Simulation summary

Crystal; Space group; Method; Cv(50 K) [J/(mol K)]; Cv(100 K) [J/(mol K)]; Cv(200 K) [J/(mol K)]; Cv(298 K) [J/(mol K)]; Cv(600 K) [J/(mol K)]; Cv(1000 K) [J/(mol K)]
monazite-type bismuth phosphate (BiPO4); P2₁/c, #14; r2SCAN; 24.0; 50.4; 82.8; 102.6; 131.4; 142.2